Computed values

Cd4N7Ti8 (space group P-3m1) was studied in DFT-PBEsol, where its volume of the unit cell (19 atoms) equals 225.2 Å³ and its volume per atom equals 11.85 Å³.
Within DFT-PBEsol, C4In3Ta6 (space group P-6m2) is found to have a conventional cell volume of 189.4 Å³, a number of formula units Z of 1 and a volume per atom of 14.57 Å³.
AgIO4 (space group I-42m) was studied in PBE+D3(BJ), where its unit cell volume (Z = 2) equals 193.0 Å³.
Within PET-OMat-S+D3(BJ) (machine-learned potential), Ca2NbN3 (space group C2/c) is found to have a cell volume (Z = 4) of 366.7 Å³.
Within r2SCAN+rVV10, Br6Er3Tb (space group P2/m) is found to have a unit-cell volume of 607.2 Å³, a number of atoms in the cell of 20 and a volume per atom of 30.36 Å³.
HfSiC2 (space group P3m1) was studied in optB88-vdW, where its volume of the unit cell (4 atoms) equals 53.93 Å³.
Within PET-OMat-S (machine-learned potential), As2CsK2RbZn (space group R3m) is found to have a unit cell volume (hexagonal axes, 21 atoms) of 872.7 Å³.
Pb2CdI6 (space group P-31m) was studied in r2SCAN+rVV10, where its unit cell volume (9 atoms) equals 365.4 Å³.
ordered Hg0.5Zn0.5Te (space group R3m) was studied in DFT-PBEsol, where its unit-cell volume (hexagonal axes, 12 atoms) equals 374.2 Å³ and its volume per atom equals 31.18 Å³.
Bi2PS (space group R-3m) was studied in DFT-r2SCAN, where its conventional cell volume (hexagonal axes) equals 300.2 Å³ and its number of formula units Z equals 3.
Within DFT-r2SCAN, Co9Nb2Zr (space group R-3m) is found to have a volume of the conventional unit cell (hexagonal axes, Z = 3) of 462.6 Å³.
Cd3Pt3Sn2 (space group Pmm2) was studied in DFT-PBE, where its cell volume V equals 171.4 Å³ and its number of atoms in the cell equals 8.
Hf3N4Sc2 (space group P-3m1) was studied in DFT-r2SCAN, where its unit cell volume equals 114.9 Å³ and its number of formula units Z equals 1.
Within r2SCAN+rVV10, CsCu2ZnGe (space group P4/nmm) is found to have a unit-cell volume of 209.0 Å³ and a number of atoms in the cell of 10.
Within r2SCAN+rVV10, AlHf4In5 (space group Cmmm) is found to have a conventional cell volume of 425.6 Å³ and a number of formula units Z of 2.
Within DFT-r2SCAN, CuRh2Y4 (space group R-3m) is found to have a unit cell volume (hexagonal axes, 21 atoms) of 477.8 Å³ and a volume per atom of 22.75 Å³.
Within MACE-MPA-0+D3(BJ) (machine-learned potential), LuO4Ta (space group I41/amd) is found to have a unit-cell volume of 339.3 Å³, a number of atoms in the cell of 24 and a volume per atom of 14.14 Å³.
Within DFT-r2SCAN, BaSrCu2S3 (space group P21) is found to have a unit-cell volume (Z = 10) of 1560 Å³ and a volume per atom of 22.28 Å³.
Pb4S3Te (space group Amm2) was studied in SevenNet-0 (machine-learned potential), where its unit cell volume equals 472.4 Å³ and its number of formula units Z equals 2.
NiY3 (space group Pnma) was studied in DFT-r2SCAN, where its unit cell volume equals 426.6 Å³, its number of atoms in the cell equals 16 and its volume per atom equals 26.66 Å³.
Within optB86b-vdW, spinel LiO4Ti2 (space group Fd-3m) is found to have a conventional cell volume of 589.7 Å³, a number of atoms in the cell of 56 and a volume per atom of 10.53 Å³.
Within SevenNet-l3i5 (machine-learned potential), FeLiSSe (space group I212121) (remark: not the ground state) is found to have a volume of the conventional unit cell of 339.7 Å³ and a number of formula units Z of 4.
Within DFT-r2SCAN, Hf4N8RbTiZr2 (space group R-3m) is found to have a cell volume (hexagonal axes, 48 atoms) of 599.0 Å³.
Within EAM (force field), Fe4NiPt3 (space group C2/m) is found to have a unit cell volume of 196.7 Å³ and a number of atoms in the cell of 16.
Within PET-OMAD-S+D3(BJ) (machine-learned potential), ordered MgI1.75Br0.25 (space group P3m1) is found to have a volume of the unit cell of 363.6 Å³ and a number of atoms in the cell of 12.
Within DFT-r2SCAN, BrCl5Cs2Pb2 (space group Amm2) is found to have a unit cell volume of 732.6 Å³, a number of formula units Z of 2 and a volume per atom of 36.63 Å³.
Within DFT-r2SCAN, NiTa2Ti (space group P4mm) is found to have a volume of the conventional unit cell (4 atoms) of 63.29 Å³.
zinc-blende OZn was studied in DFT-PBEsol, where its unit cell volume equals 94.26 Å³ and its number of atoms in the cell equals 8.
Within DFT-r2SCAN, Cd3S2Te (space group P63mc) is found to have a unit-cell volume (Z = 2) of 341.4 Å³.
CrHf2N (space group P-3m1) was studied in DFT-PBEsol, where its volume of the conventional unit cell equals 117.0 Å³ and its number of atoms in the cell equals 8.
Within DFT-r2SCAN, CaPd4P2 (space group P42/mnm) is found to have a conventional cell volume (Z = 2) of 224.6 Å³ and a volume per atom of 16.04 Å³.
AlInN6Sc4 (space group C2/m) was studied in MACE-MPA-0+D3(BJ) (machine-learned potential), where its unit-cell volume (Z = 2) equals 262.7 Å³.